PtTi5O12 (131) surface in F222, on: cation | r2SCAN+U | adsorption energy of CO on a metal or metalloid ion: -1.81 eV | adsorption energy of H2O on a metal or metalloid ion: -1.56 eV | adsorption energy of CO on a metal or metalloid ion less that of H2O: -0.26 eV